Q: What does r²SCAN give for CaMg₂Au₂ intermetallic (I4/mmm, tetragonal)?
A: The plasma frequency is 6.05 eV, the Fermi velocity vF (rms) is 8.70 ×10⁵ m/s, the ρλ is 12.4 ×10⁻¹⁶ Ω m², the lowest free-carrier plasma energy is 6.00 eV, the maximum plasma frequency is 6.16 eV and the ρλ along the most favorable axis is 12.4 ×10⁻¹⁶ Ω m².

Task: estimate the r²SCAN result for the niobium palladium silicide Nb₂PdSi₂ (C2/m, monoclinic).
Answer: plasma frequency 2.19 eV, Fermi velocity vF (rms) 3.76 ×10⁵ m/s, ρλ 40.9 ×10⁻¹⁶ Ω m², lowest free-carrier plasma energy 1.85 eV, maximum plasma frequency 2.52 eV and ρλ along the most favorable axis 31.5 ×10⁻¹⁶ Ω m²

Task: estimate the r²SCAN result for SrCa₂Au₂ intermetallic (P4/mbm, tetragonal).
Answer: plasma frequency 3.35 eV, Fermi velocity vF (rms) 4.02 ×10⁵ m/s, ρλ 19.1 ×10⁻¹⁶ Ω m², lowest free-carrier plasma energy 2.97 eV, maximum plasma frequency 4.00 eV and ρλ along the most favorable axis 14.3 ×10⁻¹⁶ Ω m²

Q: What does r²SCAN give for the strontium copper phosphide SrCu₆P₂ (P4/mmm, tetragonal)?
A: The plasma frequency is 4.91 eV, the Fermi velocity vF (rms) is 7.62 ×10⁵ m/s, the ρλ is 16.4 ×10⁻¹⁶ Ω m², the lowest free-carrier plasma energy is 4.33 eV, the maximum plasma frequency is 5.18 eV and the ρλ along the most favorable axis is 14.7 ×10⁻¹⁶ Ω m².

Task: estimate the r²SCAN result for LaMgGa3 (Cmcm).
Answer: plasma frequency 3.72 eV, Fermi velocity vF (rms) 5.03 ×10⁵ m/s, ρλ 19.3 ×10⁻¹⁶ Ω m², lowest free-carrier plasma energy 2.51 eV, maximum plasma frequency 4.29 eV and ρλ along the most favorable axis 15.4 ×10⁻¹⁶ Ω m²

Q: What does r²SCAN give for CeAuAl₃ intermetallic (I4mm, tetragonal)?
A: The plasma frequency is 3.18 eV, the Fermi velocity vF (rms) is 5.38 ×10⁵ m/s, the ρλ is 27.2 ×10⁻¹⁶ Ω m², the lowest free-carrier plasma energy is 3.16 eV, the maximum plasma frequency is 3.23 eV and the ρλ along the most favorable axis is 26.5 ×10⁻¹⁶ Ω m².

Q: What does r²SCAN give for the zirconium iron phosphide ZrFeP (P-62m, hexagonal)?
A: The plasma frequency is 1.94 eV, the Fermi velocity vF (rms) is 2.54 ×10⁵ m/s, the ρλ is 36.2 ×10⁻¹⁶ Ω m², the lowest free-carrier plasma energy is 1.29 eV, the maximum plasma frequency is 2.83 eV and the ρλ along the most favorable axis is 18.6 ×10⁻¹⁶ Ω m².

Q: What does r²SCAN give for the scandium osmium carbide Sc₃OsC₄ (Immm, orthorhombic)?
A: The plasma frequency is 3.55 eV, the Fermi velocity vF (rms) is 4.47 ×10⁵ m/s, the ρλ is 18.3 ×10⁻¹⁶ Ω m², the lowest free-carrier plasma energy is 1.93 eV, the maximum plasma frequency is 5.11 eV and the ρλ along the most favorable axis is 8.92 ×10⁻¹⁶ Ω m².